Formula, Space group, Method, Result
1T-manganese ditelluride, -, rev-vdW-DF2, cell volume V 75.29 Å³; number of formula units Z 1
roquesite (copper indium sulfide), -, PET-OMat-S (machine-learned potential), cell volume V (16 atoms) 347.6 Å³; volume per atom 21.72 Å³
Ra₂ZrS₄, "Pnma, No. 62", r2SCAN, cell volume V (Z = 4) 891.2 Å³
NaRh₂Si₂, "I4/mmm, No. 139", r2SCAN, cell volume V 161.1 Å³; number of atoms in the cell 10
Cu₂CrS₄, "P-42m, No. 111", rVV10, cell volume V 143.3 Å³; number of atoms in the cell 7; volume per atom 20.47 Å³
RuPd₂Au₆, "Immm, No. 71", PET-OMat-S (machine-learned potential), cell volume V 304.4 Å³; number of formula units Z 2
CoZn₃, "Pm-3m, No. 221", r2SCAN, cell volume V 50.72 Å³; number of formula units Z 1; volume per atom 12.68 Å³
Sr4MgZn3, I4/mmm, r2SCAN, cell volume V 989.4 Å³; number of formula units Z 4
BiCuO(AsO₄), "P-1, No. 2", r2SCAN+U, cell volume V (Z = 2) 219.0 Å³
CdI2-type platinum diselenide, -, PBE+D3(BJ), cell volume V 59.31 Å³; number of atoms in the cell 3
SnSiSSe₃, "P3m1, No. 156", BEEF-vdW, cell volume V 153.8 Å³; number of formula units Z 1
TlGaCr₂O₈, "C2/m, No. 12", r2SCAN, cell volume V (Z = 2) 364.1 Å³
Ra₂TiReO₆, "C2, No. 5", r2SCAN+U, cell volume V 540.0 Å³; number of atoms in the cell 40; volume per atom 13.50 Å³
MoTlO₄, "Cmmm, No. 65", r2SCAN, cell volume V 154.5 Å³; number of formula units Z 2
Y₈P₃S₄, "C2/m, No. 12", r2SCAN, cell volume V 689.4 Å³; number of formula units Z 2
Ga2O, P21/c, r2SCAN, cell volume V 380.9 Å³; number of formula units Z 8; volume per atom 15.87 Å³